{"formula": "Al4Ag4Ca", "sg": "I4/m", "xc": "r²SCAN", "energy above hull [meV/atom]": 88, "cohesive energy [eV/atom]": 3.24, "states at Fermi level [per eV per atom]": 0.18, "unenhanced Sommerfeld coefficient [mJ/(mol K²)]": 3.78, "density [g/cm³]": 5.18}
{"formula": "La4ScSb5", "sg": "I4/mmm", "xc": "r²SCAN+rVV10", "energy above hull [meV/atom]": 62, "cohesive energy [eV/atom]": 4.89, "states at Fermi level [per eV per atom]": 0.10, "unenhanced Sommerfeld coefficient [mJ/(mol K²)]": 2.4, "density [g/cm³]": 6.06, "formation energy with spin-orbit coupling [eV/atom]": -1.386}
{"formula": "YLaPTe", "sg": "R3m", "xc": "r²SCAN+rVV10", "energy above hull [meV/atom]": 94, "cohesive energy [eV/atom]": 5.44, "states at Fermi level [per eV per atom]": 0.56, "unenhanced Sommerfeld coefficient [mJ/(mol K²)]": 5.28, "density [g/cm³]": 5.68, "formation energy with spin-orbit coupling [eV/atom]": -1.786}
{"formula": "Y6Sb2TeSe3", "sg": "C2/m", "xc": "r²SCAN+rVV10", "energy above hull [meV/atom]": 18, "cohesive energy [eV/atom]": 5.28, "states at Fermi level [per eV per atom]": 0.35, "unenhanced Sommerfeld coefficient [mJ/(mol K²)]": 10.0, "density [g/cm³]": 5.98, "formation energy with spin-orbit coupling [eV/atom]": -1.754}
{"formula": "AuAlSe2", "sg": "P42/m", "xc": "r²SCAN", "entropy at 298.15 K [J/(mol K)]": 156.84}
{"formula": "TaRh", "sg": "P2/m", "case": "(001) surface, 4.5 Å film", "xc": "PBEsol+DMFT", "electronic heat capacity coefficient γ [mJ/(mol K²)]": 6.676}
{"formula": "InTiHf2", "sg": "P4/mmm", "xc": "r²SCAN", "energy above hull [meV/atom]": 21, "cohesive energy [eV/atom]": 5.12, "states at Fermi level [per eV per atom]": 0.72, "unenhanced Sommerfeld coefficient [mJ/(mol K²)]": 6.80, "density [g/cm³]": 10.49, "formation energy with spin-orbit coupling [eV/atom]": -0.169}
{"formula": "LaRhZn", "sg": "Pnma", "xc": "r²SCAN", "energy above hull [meV/atom]": 0.0, "cohesive energy [eV/atom]": 4.32, "states at Fermi level [per eV per atom]": 0.52, "unenhanced Sommerfeld coefficient [mJ/(mol K²)]": 3.69, "density [g/cm³]": 8.25}